Within r2SCAN+rVV10, potassium aurate(III) (KAuO$_2$) (space group C2/m, monoclinic) is found to have a net magnetization of 0.00 μB/atom.
Within r²SCAN, Rb$_4$SrZnO$_4$ (space group I222, orthorhombic) is found to have a crystal density of 4.40 g/cm³ and a cohesive energy of the solid of 3.33 eV atom⁻¹.